Computed values

Ti2Ta4Nb5 (space group #2); r²SCAN; energy above hull 24 meV/atom; cohesive energy 6.65 eV/atom; states at Fermi level 1.36 per eV per atom; unenhanced Sommerfeld coefficient 35.3 mJ/(mol K²); density 10.86 g/cm³; formation energy with spin-orbit coupling 0.017 eV/atom